Simulation summary

PBEsol gives ordered ZnTe0.5Se0.5 (space group I-42d, #122) a CBM effective mass of 0.09 m₀.

r2SCAN+U predicts that manaksite (KNaMnSi4O10) has a CBM effective mass of 0.53 m₀.

r2SCAN gives InGaAlAs3 (space group Imm2, #44) a CBM effective mass of 0.07 m₀.

r2SCAN+rVV10 gives K6O2BrCl (space group Cmmm, #65) a CBM effective mass of 0.42 m₀.

HSE06 predicts that NaBa4Ta3O12 (space group Im-3m, #229) has a CBM effective mass of 0.77 m₀.

r2SCAN+rVV10 predicts that LiGaPo2 (space group I-42d, #122) has a CBM effective mass of 0.14 m₀.

r2SCAN gives LaAuO (space group R-3m) a CBM effective mass of 0.62 m₀.

r2SCAN+U gives Cd2Ga3CrO8 (space group R-3m, #166) a CBM effective mass of 0.28 m₀.

r2SCAN+U+rVV10 predicts that K3Mn2Br3Cl4 (space group Immm) has a CBM effective mass of 0.85 m₀.

r2SCAN+U predicts that FeCrV2O8 (space group C2/m, #12) has a CBM effective mass of 49.00 m₀.

r2SCAN+rVV10 predicts that K2NpI4Cl2 (space group C2/m, #12) has a CBM effective mass of 7.20 m₀.

r2SCAN gives Li2B4O7 (space group I41cd) a CBM effective mass of 0.69 m₀.

r2SCAN gives Sr4(CN2)N2 (space group Pnma, #62) a CBM effective mass of 0.48 m₀.

r2SCAN predicts that Sr3Al3Ge2SbO14 (space group P321, #150) has a CBM effective mass of 0.45 m₀.

r2SCAN gives Li3BiO3 (space group P-1, #2) a CBM effective mass of 1.70 m₀.

r2SCAN gives SbPO4 (space group Cmcm) a CBM effective mass of 0.96 m₀.

BEEF-vdW gives Al3BP3N (space group Pmm2, #25) a CBM effective mass of 0.64 m₀.

r2SCAN predicts that CuPdF4 (space group Pc, #7) has a CBM effective mass of 5.70 m₀.

PBEsol gives Pb4HgS2Se3 (space group R3m, #160) a CBM effective mass of 0.14 m₀.

r2SCAN+rVV10 predicts that C26H32Cl2MnN4O2 (space group P-1, #2) has a CBM effective mass of 5.40 m₀.

PBEsol gives lutetium pyrosilicate (space group Fd-3m, #227) a CBM effective mass of 1.13 m₀.

r2SCAN gives BiAmO3 (space group C2/m, #12) a CBM effective mass of 5.20 m₀.

r2SCAN+rVV10 predicts that BaIn2As2 (space group P2/m, #10) has a CBM effective mass of 0.13 m₀.

r2SCAN+rVV10 gives K2LiLuAs2 (space group Ibam, #72) a CBM effective mass of 1.20 m₀.